Computed values

Calculations on sodium pentasulfide (Na<sub>2</sub>S<sub>5</sub>) (Pnma) (calculated at 300 K) with DFT (r2SCAN) yield a lattice contribution to the thermal conductivity along a within one grain of size 100 nm of 0.77 W/mK, a phonon thermal conductivity in the b direction inside one 100 nm grain of 0.74 W/mK and a lattice contribution to the thermal conductivity along c within one grain of size 100 nm of 0.79 W/mK.

With r²SCAN+U+rVV10, we obtain for NaCaCrCl<sub>6</sub> (P-31c) a distance to the convex hull of 21 meV/atom and a calculated density of 2.49 g/cm3.

Calculations on NiCu3 (R-3m) with DFT (r2SCAN) yield a number of electrons in occupied 3d states per Ni atom of 9.0, an occupied Ni 3d band center relative to the Fermi level of -1.43 eV, a number of electrons in occupied 3d states per Cu atom of 9.8 and an occupied Cu 3d band center relative to the Fermi level of -3.00 eV.

With r²SCAN with spin–orbit coupling, we obtain for Fe<sub>2</sub>TiGa (Fm-3m) an orbital contribution to the Fe magnetic moment with spins oriented along the a axis of 0.081 Bohr magnetons, an orbital contribution to the Ti magnetic moment with spins oriented along the a axis of -0.018 Bohr magnetons and an orbital contribution to the Ga magnetic moment with spins oriented along the a axis of 0.002 Bohr magnetons.

With DFT (r2SCAN), we obtain for Y2Th3N6 (C2/m) a B<sub>0</sub> of 125 GPa.

When Si (Cmcm) is measured, the band gap is 1.3 eV (orthorhombic o-Si24 (CAS zeolite type), quasidirect, approximate). With DD-r²SCANH, we obtain for open-framework silicon (Si24) (Cmcm) a calculated VBM–CBM gap of 1.09 eV.

Calculations on åkermanite (dicalcium magnesium disilicate) with DFT (r2SCAN) (remark: without LO-TO splitting) yield a highest Γ-point phonon frequency of 1025 cm-1.

Calculations on S<sub>Si</sub> in Cu<sub>2</sub>SiS<sub>3</sub> (Cmc2<sub>1</sub>) (growth conditions giving the lowest defect formation energy) with r²SCAN with HSE06 band edges yield a defect formation energy ΔH<sub>D</sub>,q (q = -2, E<sub>F</sub> = E<sub>V</sub>) of 6.42 eV.

With DFT (r2SCAN), we obtain for La8Ir5Cu (I-4) a B<sub>0</sub> of 65 GPa.

Calculations on Mn<sub>2</sub>Pd<sub>4</sub>GaSb (R-3m) with DFT (r2SCAN) yield an E<sub>form</sub> of -0.51 eV atom⁻¹.

Calculations on Ti4PdAl (P4/mmm) with DFT (r2SCAN) yield a reflectance at 450 nm of 53 %, a reflectance at 550 nm of 60 %, a reflectance at 633 nm of 62 % and a reflectance at 650 nm of 62 %.

With r²SCAN+rVV10, we obtain for As<sub>2</sub>Te<sub>3</sub>(100) with a ThSe(100) overlayer (remark: this method failed a lab check: work of separation) an interface separation energy of 0.52 J/m2.